Within r2SCAN, from the Fermi surface, Y$_2$S (P4/nmm) is found to have a mean plasma frequency of 2.46 eV. Sc$_2$IrCd (P4/mmm) was studied in r2SCAN, from the Fermi surface, where its mean plasma frequency equals 4.17 eV.